DFT results

Compound  Symmetry  Method  Remark  M_tot per f.u. [Bohr magnetons]
Al6CoFeCr4  #38  r2SCAN  not the ground state; doubtful  11.98
BiNaRb2Cl6  #225  r2SCAN+rVV10  -  0.00
Cu2ZnMg2O5  #44  PBEsol+U+SOC  another spin order may be lower  1.98
In2Ba  #74  r2SCAN+rVV10  -  0.00